{"formula": "Li1 Na1 O2", "sg": "P6₃/mmc", "xc": "DFT-r2SCAN", "unit-cell volume (8 atoms) [Å³]": 82.35}
{"formula": "SrMg2Rh2B", "sg": "P4/mmm", "xc": "DFT-r2SCAN", "volume of the conventional unit cell [Å³]": 112.3, "number of formula units Z": 1}
{"formula": "Ge3 S2 Se2 Sn1", "sg": "Pmm2", "xc": "DFT-PBEsol", "remark": "doubtful: it relaxed to a cell whose proportions differ from the given one's by over 8%", "unit cell volume [Å³]": 173.6, "number of formula units Z": 1}
{"formula": "Al1 Hf1 Ti3 Zr3", "sg": "P3m1", "xc": "DFT-r2SCAN", "volume of the unit cell (Z = 2) [Å³]": 320.0}
{"formula": "Mo1 W3", "sg": "R-3m", "xc": "SOGGA", "unit cell volume (hexagonal axes) [Å³]": 186.4, "number of formula units Z": 3}
{"formula": "Ga1 N3 Sc2", "sg": "P-3m1", "xc": "DFT-PBE", "volume of the unit cell (6 atoms) [Å³]": 65.64}
{"formula": "Ag2 Ca1 Zn2", "sg": "I4/mmm", "xc": "DFT-r2SCAN", "volume of the unit cell [Å³]": 200.6, "number of atoms in the cell": 10}
{"formula": "Cr1 Pd6 Sb1", "sg": "P4/mmm", "xc": "DFT-r2SCAN", "unit cell volume (Z = 1) [Å³]": 123.8, "volume per atom [Å³]": 15.48}
{"formula": "Li1 Sn1 Te2", "sg": "I4₁/amd", "xc": "DFT-r2SCAN", "unit cell volume [Å³]": 445.3, "number of atoms in the cell": 16}
{"formula": "Au1 Cu3 Sr2", "sg": "Fmmm", "xc": "DFT-r2SCAN", "unit cell volume (48 atoms) [Å³]": 1100}
{"formula": "MnP-type WP", "sg": "Pnma", "xc": "DFT-PBEsol", "cell volume V (8 atoms) [Å³]": 114.2}
{"formula": "MgCdO2", "sg": "P4/mmm", "xc": "revPBE+D3(BJ)", "cell volume V [Å³]": 47.20, "number of atoms in the cell": 4}
{"formula": "O1 Sr1 Te1 Zn1", "sg": "Cmcm", "xc": "DFT-r2SCAN", "unit cell volume (Z = 4) [Å³]": 349.9}
{"formula": "Sr3Ru2Se7", "sg": "I4/mmm", "xc": "GAM", "volume of the unit cell (Z = 2) [Å³]": 637.5}
{"formula": "Cd2 Cu8 Fe4 O21 Sb2 Sc2", "sg": "P1", "xc": "r2SCAN+U", "unit cell volume [Å³]": 478.1, "number of formula units Z": 1}
{"formula": "Ge2 Li4 N6 Sr3", "sg": "C2/m", "xc": "r2SCANh", "cell volume V (30 atoms) [Å³]": 384.6}